Simulation summary

* cubic Be3Mn4Si3O12S (P-43n, #218), at 600 K: r2SCAN+U cubic forces at classical thermal displacements percent of harmonic 21, four phonon percent of heat carrying phonons scattering 9, tunnelling percent of conductivity 12
* thiospinel CuFeCr4S8, at 300 K: r²SCAN cubic forces at classical thermal displacements percent of harmonic 17, four phonon percent of heat carrying phonons scattering 5, tunnelling percent of conductivity 1
* monoclinic HgCd5O6 (C2/m, #12), at 300 K: r²SCAN cubic forces at classical thermal displacements percent of harmonic 23, four phonon percent of heat carrying phonons scattering 11
* tetragonal GaGeMoO6 (P42nm, #102), at 300 K: r2SCAN+U cubic forces at classical thermal displacements percent of harmonic 12, four phonon percent of heat carrying phonons scattering 3, tunnelling percent of conductivity 4